Q: What does SCAN+rVV10 give for RbTlAu2I4 [I222] (remark: doubtful: it includes the strain energy of another functional's geometry)?
A: The formation energy is -0.77 eV per atom.

Q: What does r2SCAN meta-GGA give for As2TlO4F [C2/m] (remark: doubtful: it relaxed to a cell whose proportions differ from the given one's by over 8%)?
A: The formation energy is -1.04 eV per atom.